Simulation summary

Au₂GeTe₃ in Imm2, orthorhombic by r2SCAN+rVV10 (remark: metallic, and in good metals electrons carry most of the heat) → B/G 3.63, compressional wave velocity 3.17 km s⁻¹, shear wave velocity 1.42 km s⁻¹, average sound velocity 1.60 km s⁻¹, Debye temperature 154 K, lower limit of lattice thermal conductivity 0.35 W/(m·K)
Rb₂YPuS₄ in P2/m, monoclinic by r2SCAN+rVV10 → effective density of states in the valence band at room temperature 3.2e+19 cm^-3, E(VB) − E(VB−1) in the spin channel of the valence-band maximum 0.14 eV, absolute VBM↑–VBM↓ separation 1.66 eV
CuSc2(P2O7)2 in P21/c by r2SCAN+U → energy above the convex hull 0.0 meV/atom, theoretical density 2.87 g/cm³
Pb₂Y₂O₇ in Fd3̄m, cubic by DFT (r2SCAN) → average volume per atom 13.8 Å³/atom
CdSnF6 in R-3 by DFT (r2SCAN) → modulus of rigidity (G) 16 GPa, modulus of elasticity 37 GPa
MgFeTi(PO₄)₃ in R3c, rhombohedral by r2SCAN+U → calculated E_gap 2.97 eV
Co₂HfSi in Cmcm, orthorhombic by DFT (r2SCAN) → spin-orbit-corrected cohesive energy E_coh 5.57 eV/atom
Au2Se in P4/nmm by r2SCAN+rVV10 → vibrational free energy at 50 K 17 meV/atom, vibrational free energy at 100 K 8 meV/atom, vibrational free energy at 200 K -25 meV/atom, vibrational free energy at 298 K -70 meV/atom, vibrational free energy at 600 K -251 meV/atom, vibrational free energy at 1000 K -551 meV/atom
Ac₄O₂Se₃F₂ in P3̄m1, trigonal by DFT (r2SCAN) → m* of holes parallel to the (001) plane 1.3 m₀, c-axis hole mass m_h,c 4.6 m₀
ordered Rb₀.₅K₀.₅Au₂As in I4̄, tetragonal by hybrid DFT (HSE06) → calculated E_g (direct) 1.08 eV, calculated E_g (with SOC) 0.78 eV, calculated direct band gap with SOC 0.95 eV
TbCuAs₂ in P4/nmm, tetragonal by DFT (r2SCAN) → d_NN(Cu–As) 2.49 angstrom, d_NN(As–As) 2.75 angstrom, d_NN(Tb–As) 2.95 angstrom
TiRh3 in Pm-3m by DFT-PBEsol → wavenumber of the lowest-lying optical phonon at the Brillouin zone centre (negative if imaginary) 171.6 cm^-1, electron-phonon coupling constant λ 0.385, electronic mean free path at room temperature 7.220 nm